Simulation summary

1. Y2CuAu3Ge4 in P-4m2: r²SCAN energy above hull 71 meV/atom, cohesive energy 4.29 eV/atom, states at Fermi level 0.31 per eV per atom, unenhanced Sommerfeld coefficient 7.4 mJ/(mol K²), density 9.69 g/cm³, formation energy with spin-orbit coupling -0.522 eV/atom
2. Ba2ScZn3Sn4 in P-4m2: r²SCAN energy above hull 37 meV/atom, cohesive energy 3.09 eV/atom, states at Fermi level 0.31 per eV per atom, unenhanced Sommerfeld coefficient 7.2 mJ/(mol K²), density 6.12 g/cm³, formation energy with spin-orbit coupling -0.531 eV/atom
3. SrY3Ir8 in R3m: r²SCAN energy above hull 17 meV/atom, cohesive energy 6.66 eV/atom, states at Fermi level 0.73 per eV per atom, unenhanced Sommerfeld coefficient 20.8 mJ/(mol K²), density 14.45 g/cm³, formation energy with spin-orbit coupling -0.737 eV/atom
4. Sc9In3O2 in P-3m1: r²SCAN energy above hull 9 meV/atom, cohesive energy 4.76 eV/atom, states at Fermi level 0.57 per eV per atom, unenhanced Sommerfeld coefficient 18.6 mJ/(mol K²), density 4.84 g/cm³
5. CaRhGa in Pnma: r²SCAN energy above hull 34 meV/atom, cohesive energy 4.18 eV/atom, states at Fermi level 0.41 per eV per atom, unenhanced Sommerfeld coefficient 2.88 mJ/(mol K²), density 6.12 g/cm³
6. La4Bi2AsS in Imma: r2SCAN+rVV10 energy above hull 48 meV/atom, cohesive energy 5.21 eV/atom, states at Fermi level 0.36 per eV per atom, unenhanced Sommerfeld coefficient 6.80 mJ/(mol K²), density 7.09 g/cm³, formation energy with spin-orbit coupling -1.689 eV/atom
7. Sr3RhGe3 in Cmcm: r²SCAN energy above hull 120 meV/atom, cohesive energy 3.84 eV/atom, states at Fermi level 0.54 per eV per atom, unenhanced Sommerfeld coefficient 8.89 mJ/(mol K²), density 5.51 g/cm³
8. EuZn2Sn2 in P4/nmm: r²SCAN energy above hull 13 meV/atom, cohesive energy 2.73 eV/atom, states at Fermi level 0.20 per eV per atom, unenhanced Sommerfeld coefficient 2.35 mJ/(mol K²), density 7.30 g/cm³, formation energy with spin-orbit coupling -0.397 eV/atom
9. Zr3Fe2 in P4/mmm: r²SCAN energy above hull 112 meV/atom, cohesive energy 5.29 eV/atom, states at Fermi level 0.78 per eV per atom, unenhanced Sommerfeld coefficient 9.25 mJ/(mol K²), density 7.26 g/cm³
10. La2Nd2H in P4/mmm: r2SCAN+rVV10 energy above hull 30 meV/atom, states at Fermi level 0.98 per eV per atom, unenhanced Sommerfeld coefficient 11.55 mJ/(mol K²), density 6.61 g/cm³
11. Ru2Br5Cl in Amm2: r2SCAN+rVV10 energy above hull 3 meV/atom, cohesive energy 3.24 eV/atom, states at Fermi level 0.23 per eV per atom, unenhanced Sommerfeld coefficient 4.40 mJ/(mol K²), density 5.13 g/cm³
12. Sr2BiF8 in Immm: r²SCAN energy above hull 78 meV/atom, cohesive energy 4.45 eV/atom, states at Fermi level 0.26 per eV per atom, unenhanced Sommerfeld coefficient 6.8 mJ/(mol K²), density 5.81 g/cm³, formation energy with spin-orbit coupling -3.227 eV/atom
13. CuHf2S4 in Fd-3m: r²SCAN energy above hull 34 meV/atom, cohesive energy 5.58 eV/atom, states at Fermi level 0.35 per eV per atom, unenhanced Sommerfeld coefficient 5.81 mJ/(mol K²), density 6.63 g/cm³, formation energy with spin-orbit coupling -1.510 eV/atom
14. FeIr in Pnma: r²SCAN energy above hull 118 meV/atom, cohesive energy 5.98 eV/atom, states at Fermi level 0.76 per eV per atom, unenhanced Sommerfeld coefficient 3.60 mJ/(mol K²), density 15.63 g/cm³, formation energy with spin-orbit coupling -0.086 eV/atom
15. Y4Ir3Ga16 in P4/mmm: r²SCAN energy above hull 0.0 meV/atom, cohesive energy 4.29 eV/atom, states at Fermi level 0.14 per eV per atom, unenhanced Sommerfeld coefficient 7.8 mJ/(mol K²), density 8.20 g/cm³, formation energy with spin-orbit coupling -0.666 eV/atom
16. Ca2Pt4Ge3As in P-4m2: r²SCAN energy above hull 51 meV/atom, cohesive energy 4.96 eV/atom, states at Fermi level 0.41 per eV per atom, unenhanced Sommerfeld coefficient 9.8 mJ/(mol K²), density 10.07 g/cm³, formation energy with spin-orbit coupling -0.797 eV/atom